## Ge2SeTe in I-42d
DFT-r2SCAN results
density: 4.818 g/cm³
mean distance to the nearest neighbour: 2.716 Å
lattice constant a: 5.629 Å
lattice constant c: 15.31 Å
mean distance from the Ge site to its 4 nearest neighbours: 2.766 Å

## rock-salt strontium monoselenide in Fm-3m, Li at the Sr position (LiSr), optimal growth conditions for forming the defect
r²SCAN+rVV10 with HSE06 band edges results
remark: further charges may be stable
formation energy with Fermi level in mid gap: 0.38 eV

## LaOs2Al2B in P4/mmm
DFT-r2SCAN results
reflectance (450 nm): 37 %
reflectance (550 nm): 41 %
reflectance (633 nm): 43 %
reflectance (650 nm): 44 %

## YAsSe4 in P-1
r²SCAN+rVV10 results
gap slope with pressure: -129 meV/GPa
calculated gap slope with log volume: 2.40 eV
calculated least direct gap slope with log volume: 2.52 eV
hydrostatic bulk modulus: 18.6 GPa

## DyAl in Pm-3m
DFT-r2SCAN results
mean Bader charge (Dy): 1.17 e
mean Bader charge (Al): -1.17 e

## LuFeAl2 in Cmcm
DFT-PBEsol results
largest atomic moment: 0.72 μB
magnetisation: 0.12 T
size of the spin polarisation at Fermi level: 16 %
lead of parallel spins over the best other order: 5 meV per magnetic atom

## BaNpVO6 in P312
DFT-HSE06 results
calculated least direct gap: 2.59 eV

## V3CrMn2 in P4/mmm
DFT-r2SCAN results
remark: may be wrong, to judge by measurements
Curie temperature: 2330 K
mean field temperature: 3290 K
Curie Weiss temperature: -7350 K
magnon bandwidth: 947 meV